SrGe(AsO4)2 (space group C2/m, monoclinic) / DFT-HSE06 / conventional cell volume (Z = 2) 319.4 Å³
Y2ThO4F2 (space group P-3m1) / DFT-r2SCAN / cell volume 123.3 Å³ / number of atoms in the cell 9 / volume per atom 13.70 Å³